{"compound": "intermetallic YZr3Co8", "space_group": "R3m", "method": "DFT-r2SCAN", "Y-site Vzz [×10²¹ V/m²]": -0.33, "quadrupole asymmetry parameter for yttrium": 0.00}
{"compound": "thulium nickel germanide (TmNi2Ge2)", "space_group": "I4/mmm", "method": "DFT-r2SCAN", "plasma frequency [eV]": 5.03, "Fermi-surface rms average of vF [×10⁵ m/s]": 5.04, "ρλ [×10⁻¹⁶ Ω m²]": 10.8, "ħω_p,min [eV]": 4.51, "largest principal value of ωp [eV]": 5.94, "resistivity scaling figure of merit ρλ for the best axis [×10⁻¹⁶ Ω m²]": 8.73}
{"compound": "lithium gallium tungsten oxide (LiGaW2O8)", "space_group": "P2/c", "system": "holes", "method": "HSE06+SOC", "maximum S²σ/τ at room temperature [×10¹⁰ W/(m K² s)]": 18, "maximum S²σ/τ at 600 K [×10¹⁰ W/(m K² s)]": 21}
{"compound": "Co2Fe3P6TeO24", "space_group": "P1", "method": "r2SCAN+U", "bulk modulus B0 [GPa]": 117}
{"compound": "Ag2TiTeO6", "space_group": "R3", "method": "r2SCAN+rVV10", "magnetic moment per atom [μB per atom]": 0.00}
{"compound": "intermetallic CaRh2Sn", "space_group": "P4/mmm", "method": "DFT-r2SCAN", "average volume per atom [Å^3/atom]": 17.4}
{"compound": "CdGa2Br6", "space_group": "C2/c", "method": "r2SCAN+rVV10", "occupied Br 4p band centre relative to the VBM [eV]": -1.82}
{"compound": "Ba4Sn3O10", "space_group": "Cmce", "method": "DFT-r2SCAN", "∂Eg/∂p [meV/GPa]": 55.4, "calculated hydrostatic deformation potential of the gap (dE_g/dlnV) [eV]": -4.84, "calculated derivative of the smallest direct gap with respect to ln V [eV]": -5.16, "bulk modulus (K) [GPa]": 87.4}
{"compound": "copper gallium tin selenide (CuGaSnSe4)", "space_group": "I-4", "system": "-1% biaxial strain in the (001) plane", "method": "DFT-PBEsol", "average volume per atom [Å^3/atom]": 24.1}
{"compound": "intermetallic Mn2VAl", "space_group": "Fm-3m", "system": "(110) slab", "method": "DFT-r2SCAN", "E_surf [J m⁻²]": 1.94}
{"compound": "Cs2CoO3", "space_group": "Cmce", "method": "r2SCAN+U", "Co-site Vzz [×10²¹ V/m²]": -7.71, "quadrupole asymmetry parameter for cobalt": 0.39, "modulus of the cobalt nuclear quadrupole coupling e²Qq/h [MHz]": 78.3, "highest Co NQR frequency [MHz]": 16.5}
{"compound": "potassium beryllium hydride (K3BeH5)", "space_group": "I4/mcm", "method": "DFT-r2SCAN", "ΔE_hull [meV/atom]": 6, "energy of cohesion [eV atom⁻¹]": 2.36, "volumetric mass density [g/cm³]": 1.53}
{"compound": "Sr2ZnO2Br2", "space_group": "C2/m", "method": "MACE-MPA-0 (machine-learned potential)", "average volume per atom [Å^3/atom]": 22.4}
{"compound": "NbNiAl", "space_group": "Imma", "method": "DFT-r2SCAN", "average QTAIM charge of Nb [e]": 0.68, "average QTAIM charge of Ni [e]": -1.68, "average QTAIM charge of Al [e]": 1.00}
{"compound": "calcium aluminum selenide (CaAl2Se4)", "space_group": "Cccm", "system": "electrons", "method": "r2SCAN+SOC", "maximum S²σ/τ at room temperature [×10¹⁰ W/(m K² s)]": 19, "maximum S²σ/τ at 600 K [×10¹⁰ W/(m K² s)]": 42, "maximum S²σ/τ at 900 K [×10¹⁰ W/(m K² s)]": 55}
{"compound": "intermetallic Cr2Ga", "space_group": "I4/mmm", "method": "DFT-PBEsol", "bulk modulus B0 [GPa]": 211}
{"compound": "barium calcium ruthenium oxide (Ba3CaRu2O9)", "space_group": "P-3m1", "system": "at 300 K", "method": "DFT-r2SCAN", "force from third-order IFCs as % of that from second-order IFCs at classical thermal displacements": 15, "percent 4-phonon contribution to τ⁻¹ of heat-carrying phonons": 9, "100 × κC/(κP + κC)": 8}
{"compound": "strontium cobalt boride (SrCo4B4)", "space_group": "P42/n", "method": "DFT-r2SCAN", "volumetric mass density [g/cm³]": 6.45, "formation energy ΔEcp relative to the most competing phases [meV/atom]": 38, "energy of cohesion [eV atom⁻¹]": 5.30, "density of states at the Fermi energy [per eV per atom]": 0.32}
{"compound": "scandium tellurate (Sc2TeO6)", "space_group": "P42/mnm", "system": "manganese substitutional on scandium", "method": "r2SCAN with HSE06 band edges", "zero-phonon line for electron capture in charge state +1 [eV]": 2.47, "E_rel (e⁻ capture at q = +1) [eV]": 0.96, "mean energy of the phonons coupled to electron capture by a center of charge +1 [meV]": 70, "lower bound on the Huang–Rhys factor S for electron capture in charge state +1": 13.6, "classical nonradiative multiphonon (NMP) barrier for electron capture in charge state +1 [eV]": 0.59, "peak photon energy emitted if electron capture by the +1 charge state is radiative [eV]": 1.51}
{"compound": "SrIn2As2", "space_group": "P63/mmc", "method": "r2SCAN+rVV10", "B/G": 1.58, "vl [km s⁻¹]": 4.19, "shear wave velocity [km s⁻¹]": 2.45, "average speed of sound [km s⁻¹]": 2.72, "TD [K]": 266, "minimum phonon thermal conductivity [W m-1 K-1]": 0.55}
{"compound": "Cu2HgGeTe2S2", "space_group": "Fmm2", "system": "electrons", "method": "HSE06+SOC", "S (900 K, doping 1e+18 cm⁻³) [uV/K]": -176, "S (900 K, doping 1e+19 cm⁻³) [uV/K]": -249, "S (900 K, doping 1e+20 cm⁻³) [uV/K]": -122}
{"compound": "Y2MgRh2", "space_group": "Immm", "method": "DFT-r2SCAN", "elastic modulus c44 [GPa]": 23.1, "elastic modulus c55 [GPa]": 36.4, "elastic modulus c66 [GPa]": 23.6}
{"compound": "lithiophilite (lithium manganese phosphate)", "method": "PBEsol+DMFT at 600 K, paramagnetic", "maximum instantaneous local moment along a single axis (DMFT) [μB]": 4.89, "largest PM-state long-lived site magnetic moment along one axis calculated with DMFT [μB]": 4.90, "paramagnetic bandgap Eg calculated with DMFT [eV]": 5.7}
{"compound": "MgB12C2", "space_group": "C2/c", "system": "holes", "method": "r2SCAN+SOC", "S (600 K, doping 1e+18 cm⁻³) [uV/K]": 686, "S (600 K, doping 1e+19 cm⁻³) [uV/K]": 488, "S (600 K, doping 1e+20 cm⁻³) [uV/K]": 294, "S (600 K, doping 1e+21 cm⁻³) [uV/K]": 124}